Calculated properties

At the r2SCANh level, Ba4Ti11O26 (P1) (remark: without LO-TO splitting) shows a top zone-centre optical mode of 930 cm⁻¹.
At the r2SCAN level, the (111) face of cubic Mn2NiZn (Fm-3m) shows a vacuum work function of 3.9 eV.
At the r2SCAN+rVV10 level, tetragonal TlBi2Te (P4/mmm) shows a ρ_calc of 9.44 g/cm³, a formation energy ΔEcp relative to the most competing phases of 135 meV/atom, an E_coh per atom of 2.56 eV per atom and a density of states at the Fermi level of 0.62 per eV per atom.
According to r2SCAN, Au2S (Cmcm) has an average electron effective mass of 0.23 mₑ.